Computed values

When positive charge carriers (holes) in Th3P4-type Th3Sb4 is calculated with HSE06+SOC, the Seebeck coefficient at 900 K and a carrier concentration of 1e+18 cm⁻³ is 15 uV/K, the Seebeck coefficient at 900 K and a carrier concentration of 1e+19 cm⁻³ is 29 uV/K, the Seebeck coefficient at 900 K and a carrier concentration of 1e+20 cm⁻³ is 132 uV/K and the Seebeck coefficient at 900 K and a carrier concentration of 1e+21 cm⁻³ is 104 uV/K.

We ran HSE06+SOC on n-type conduction in monoclinic YAgMo2O8 (C2/m) and found that its Seebeck coefficient at 900 K and a carrier concentration of 1e+18 cm⁻³ is -786 uV/K, its Seebeck coefficient at 900 K and a carrier concentration of 1e+19 cm⁻³ is -588 uV/K, its Seebeck coefficient at 900 K and a carrier concentration of 1e+20 cm⁻³ is -390 uV/K and its Seebeck coefficient at 900 K and a carrier concentration of 1e+21 cm⁻³ is -195 uV/K.

When electrons in C7H5KOS (C2/c) is calculated with r2SCAN+SOC, the Seebeck coefficient at 900 K and a carrier concentration of 1e+18 cm⁻³ is -720 uV/K, the Seebeck coefficient at 900 K and a carrier concentration of 1e+19 cm⁻³ is -521 uV/K, the Seebeck coefficient at 900 K and a carrier concentration of 1e+20 cm⁻³ is -324 uV/K and the Seebeck coefficient at 900 K and a carrier concentration of 1e+21 cm⁻³ is -138 uV/K.

We ran HSE06+SOC on n-type conduction in triclinic SrSb2F12 (P-1) and found that its Seebeck coefficient at 900 K and a carrier concentration of 1e+18 cm⁻³ is -598 uV/K, its Seebeck coefficient at 900 K and a carrier concentration of 1e+19 cm⁻³ is -400 uV/K, its Seebeck coefficient at 900 K and a carrier concentration of 1e+20 cm⁻³ is -210 uV/K and its Seebeck coefficient at 900 K and a carrier concentration of 1e+21 cm⁻³ is -61 uV/K.

When positive charge carriers (holes) in monoclinic MgSb4Se7 (C2/m) is calculated with r2SCAN+SOC (remark: The undoped crystal's own electrons and holes change the coefficient by 10 μV/K or more up to 10¹⁸ per cm³ at 600 K and up to 10¹⁹ at 900 K, and the second set's often at heavier doping and lower temperature too. Those values, of which some even have their sign reversed, hang on the gap, and on giving electrons and holes the same relaxation time. r2SCAN usually makes a gap too narrow. HSE06 gives these bands a gap of 0.57 eV), the Seebeck coefficient at 900 K and a carrier concentration of 1e+18 cm⁻³ is -108 uV/K, the Seebeck coefficient at 900 K and a carrier concentration of 1e+19 cm⁻³ is 184 uV/K, the Seebeck coefficient at 900 K and a carrier concentration of 1e+20 cm⁻³ is 311 uV/K and the Seebeck coefficient at 900 K and a carrier concentration of 1e+21 cm⁻³ is 122 uV/K.

When electrons in AgScCr2O8 (I-4m2) is calculated with HSE06+SOC, the Seebeck coefficient at 900 K and a carrier concentration of 1e+18 cm⁻³ is -689 uV/K, the Seebeck coefficient at 900 K and a carrier concentration of 1e+19 cm⁻³ is -491 uV/K, the Seebeck coefficient at 900 K and a carrier concentration of 1e+20 cm⁻³ is -297 uV/K and the Seebeck coefficient at 900 K and a carrier concentration of 1e+21 cm⁻³ is -138 uV/K.

We ran r2SCAN+SOC on n-type conduction in orthorhombic ScPtP (Pnma) (remark: The undoped crystal's own electrons and holes change the coefficient by 10 μV/K or more up to 10²⁰ per cm³ at 300 K, up to 10²⁰ at 600 K and up to 10²¹ at 900 K, and the second set's often at heavier doping and lower temperature too. Those values hang on the overlap, and on giving electrons and holes the same relaxation time. r2SCAN can close a real gap. HSE06 gives these bands no gap) and found that its Seebeck coefficient at 900 K and a carrier concentration of 1e+18 cm⁻³ is -15 uV/K, its Seebeck coefficient at 900 K and a carrier concentration of 1e+19 cm⁻³ is -16 uV/K, its Seebeck coefficient at 900 K and a carrier concentration of 1e+20 cm⁻³ is -27 uV/K and its Seebeck coefficient at 900 K and a carrier concentration of 1e+21 cm⁻³ is -70 uV/K.

We ran r2SCAN+SOC on positive charge carriers (holes) in rhombohedral CaTi(SO4)3 (R3c) (remark: The holes are so heavy that they may hop rather than move in bands, which the calculation assumes) and found that its Seebeck coefficient at 900 K and a carrier concentration of 1e+18 cm⁻³ is 827 uV/K, its Seebeck coefficient at 900 K and a carrier concentration of 1e+19 cm⁻³ is 628 uV/K, its Seebeck coefficient at 900 K and a carrier concentration of 1e+20 cm⁻³ is 430 uV/K and its Seebeck coefficient at 900 K and a carrier concentration of 1e+21 cm⁻³ is 230 uV/K.

When n-type conduction in tetragonal Li2TeO4 (P4122) is calculated with HSE06+SOC, the Seebeck coefficient at 900 K and a carrier concentration of 1e+18 cm⁻³ is -576 uV/K, the Seebeck coefficient at 900 K and a carrier concentration of 1e+19 cm⁻³ is -378 uV/K, the Seebeck coefficient at 900 K and a carrier concentration of 1e+20 cm⁻³ is -191 uV/K and the Seebeck coefficient at 900 K and a carrier concentration of 1e+21 cm⁻³ is -56 uV/K.

We ran r2SCAN+SOC on n-type conduction in tetragonal KInTe2 (I4/mcm) and found that its Seebeck coefficient at 900 K and a carrier concentration of 1e+18 cm⁻³ is -557 uV/K, its Seebeck coefficient at 900 K and a carrier concentration of 1e+19 cm⁻³ is -366 uV/K, its Seebeck coefficient at 900 K and a carrier concentration of 1e+20 cm⁻³ is -209 uV/K and its Seebeck coefficient at 900 K and a carrier concentration of 1e+21 cm⁻³ is -96 uV/K.

We ran r2SCAN+SOC on positive charge carriers (holes) in elpasolite Cs2KScCl6 (Fm-3m) and found that its Seebeck coefficient at 900 K and a carrier concentration of 1e+18 cm⁻³ is 830 uV/K, its Seebeck coefficient at 900 K and a carrier concentration of 1e+19 cm⁻³ is 632 uV/K, its Seebeck coefficient at 900 K and a carrier concentration of 1e+20 cm⁻³ is 433 uV/K and its Seebeck coefficient at 900 K and a carrier concentration of 1e+21 cm⁻³ is 235 uV/K.

When positive charge carriers (holes) in orthorhombic Sc2Se3 (Fddd) is calculated with HSE06+SOC, the Seebeck coefficient at 900 K and a carrier concentration of 1e+18 cm⁻³ is 589 uV/K, the Seebeck coefficient at 900 K and a carrier concentration of 1e+19 cm⁻³ is 393 uV/K, the Seebeck coefficient at 900 K and a carrier concentration of 1e+20 cm⁻³ is 205 uV/K and the Seebeck coefficient at 900 K and a carrier concentration of 1e+21 cm⁻³ is 67 uV/K.

When positive charge carriers (holes) in monoclinic Ba(C2H2O4)(C2O4)·2H2O (C2/c) is calculated with r2SCAN+SOC (remark: The holes are so heavy that they may hop rather than move in bands, which the calculation assumes), the Seebeck coefficient at 900 K and a carrier concentration of 1e+18 cm⁻³ is 812 uV/K, the Seebeck coefficient at 900 K and a carrier concentration of 1e+19 cm⁻³ is 614 uV/K, the Seebeck coefficient at 900 K and a carrier concentration of 1e+20 cm⁻³ is 415 uV/K and the Seebeck coefficient at 900 K and a carrier concentration of 1e+21 cm⁻³ is 212 uV/K.

When electrons in NbSbO4 (Pnna) is calculated with HSE06+SOC, the Seebeck coefficient at 900 K and a carrier concentration of 1e+18 cm⁻³ is -765 uV/K, the Seebeck coefficient at 900 K and a carrier concentration of 1e+19 cm⁻³ is -567 uV/K, the Seebeck coefficient at 900 K and a carrier concentration of 1e+20 cm⁻³ is -369 uV/K and the Seebeck coefficient at 900 K and a carrier concentration of 1e+21 cm⁻³ is -184 uV/K.

When positive charge carriers (holes) in monoclinic Li2C2O4 (P21/c) is calculated with r2SCAN+SOC, the Seebeck coefficient at 900 K and a carrier concentration of 1e+18 cm⁻³ is 871 uV/K, the Seebeck coefficient at 900 K and a carrier concentration of 1e+19 cm⁻³ is 672 uV/K, the Seebeck coefficient at 900 K and a carrier concentration of 1e+20 cm⁻³ is 474 uV/K and the Seebeck coefficient at 900 K and a carrier concentration of 1e+21 cm⁻³ is 274 uV/K.

When positive charge carriers (holes) in orthorhombic Cs2Pd3Se4 (Fmmm) is calculated with r2SCAN+SOC (remark: The undoped crystal's own electrons and holes change the coefficient by 10 μV/K or more up to 10¹⁸ per cm³ at 900 K, and the second set's often at heavier doping and lower temperature too. Those values hang on the gap, and on giving electrons and holes the same relaxation time. r2SCAN usually makes a gap too narrow. HSE06 gives these bands a gap of 1.80 eV), the Seebeck coefficient at 900 K and a carrier concentration of 1e+18 cm⁻³ is 363 uV/K, the Seebeck coefficient at 900 K and a carrier concentration of 1e+19 cm⁻³ is 545 uV/K, the Seebeck coefficient at 900 K and a carrier concentration of 1e+20 cm⁻³ is 353 uV/K and the Seebeck coefficient at 900 K and a carrier concentration of 1e+21 cm⁻³ is 153 uV/K.

We ran HSE06+SOC on n-type conduction in rhombohedral LaScO3 (R-3c) and found that its Seebeck coefficient at 900 K and a carrier concentration of 1e+18 cm⁻³ is -723 uV/K, its Seebeck coefficient at 900 K and a carrier concentration of 1e+19 cm⁻³ is -525 uV/K, its Seebeck coefficient at 900 K and a carrier concentration of 1e+20 cm⁻³ is -334 uV/K and its Seebeck coefficient at 900 K and a carrier concentration of 1e+21 cm⁻³ is -176 uV/K.

When n-type conduction in monoclinic SiSeS (C2/m) is calculated with HSE06+SOC, the Seebeck coefficient at 900 K and a carrier concentration of 1e+18 cm⁻³ is -666 uV/K, the Seebeck coefficient at 900 K and a carrier concentration of 1e+19 cm⁻³ is -468 uV/K, the Seebeck coefficient at 900 K and a carrier concentration of 1e+20 cm⁻³ is -273 uV/K and the Seebeck coefficient at 900 K and a carrier concentration of 1e+21 cm⁻³ is -110 uV/K.

When n-type conduction in tetragonal Hf2Ni2AlSb (I-42d) is calculated with r2SCAN+SOC (remark: The undoped crystal's own electrons and holes change the coefficient by 10 μV/K or more up to 10¹⁸ per cm³ at 600 K and up to 10¹⁹ at 900 K, and the second set's often at heavier doping and lower temperature too. Those values hang on the gap, and on giving electrons and holes the same relaxation time. HSE06 gives these bands a gap of 0.59 eV), the Seebeck coefficient at 900 K and a carrier concentration of 1e+18 cm⁻³ is -275 uV/K, the Seebeck coefficient at 900 K and a carrier concentration of 1e+19 cm⁻³ is -341 uV/K, the Seebeck coefficient at 900 K and a carrier concentration of 1e+20 cm⁻³ is -299 uV/K and the Seebeck coefficient at 900 K and a carrier concentration of 1e+21 cm⁻³ is -129 uV/K.

When n-type conduction in tetragonal Cu3VO4 (I-42m) is calculated with r2SCAN+SOC (remark: The undoped crystal's own electrons and holes change the coefficient by 10 μV/K or more up to 10¹⁹ per cm³ at 600 K and up to 10¹⁹ at 900 K, and the second set's often at heavier doping and lower temperature too. Those values hang on the gap, and on giving electrons and holes the same relaxation time. r2SCAN usually makes a gap too narrow. HSE06 gives these bands a gap of 1.79 eV), the Seebeck coefficient at 900 K and a carrier concentration of 1e+18 cm⁻³ is -211 uV/K, the Seebeck coefficient at 900 K and a carrier concentration of 1e+19 cm⁻³ is -218 uV/K, the Seebeck coefficient at 900 K and a carrier concentration of 1e+20 cm⁻³ is -184 uV/K and the Seebeck coefficient at 900 K and a carrier concentration of 1e+21 cm⁻³ is -83 uV/K.

When n-type conduction in beta-Hf2O(PO4)2 is calculated with r2SCAN+SOC, the Seebeck coefficient at 900 K and a carrier concentration of 1e+18 cm⁻³ is -766 uV/K, the Seebeck coefficient at 900 K and a carrier concentration of 1e+19 cm⁻³ is -568 uV/K, the Seebeck coefficient at 900 K and a carrier concentration of 1e+20 cm⁻³ is -369 uV/K and the Seebeck coefficient at 900 K and a carrier concentration of 1e+21 cm⁻³ is -167 uV/K.

We ran r2SCAN+SOC on positive charge carriers (holes) in monoclinic Ca4LuO(BO3)3 (Cm) (remark: The holes are so heavy that they may hop rather than move in bands, which the calculation assumes) and found that its Seebeck coefficient at 900 K and a carrier concentration of 1e+18 cm⁻³ is 850 uV/K, its Seebeck coefficient at 900 K and a carrier concentration of 1e+19 cm⁻³ is 652 uV/K, its Seebeck coefficient at 900 K and a carrier concentration of 1e+20 cm⁻³ is 454 uV/K and its Seebeck coefficient at 900 K and a carrier concentration of 1e+21 cm⁻³ is 256 uV/K.

We ran r2SCAN+SOC on n-type conduction in α-BaSn(PO4)2 and found that its Seebeck coefficient at 900 K and a carrier concentration of 1e+18 cm⁻³ is -594 uV/K, its Seebeck coefficient at 900 K and a carrier concentration of 1e+19 cm⁻³ is -397 uV/K, its Seebeck coefficient at 900 K and a carrier concentration of 1e+20 cm⁻³ is -210 uV/K and its Seebeck coefficient at 900 K and a carrier concentration of 1e+21 cm⁻³ is -83 uV/K.

We ran r2SCAN+SOC on positive charge carriers (holes) in monoclinic BaPd(SeO3)2 (C2/c) and found that its Seebeck coefficient at 900 K and a carrier concentration of 1e+18 cm⁻³ is 728 uV/K, its Seebeck coefficient at 900 K and a carrier concentration of 1e+19 cm⁻³ is 530 uV/K, its Seebeck coefficient at 900 K and a carrier concentration of 1e+20 cm⁻³ is 333 uV/K and its Seebeck coefficient at 900 K and a carrier concentration of 1e+21 cm⁻³ is 143 uV/K.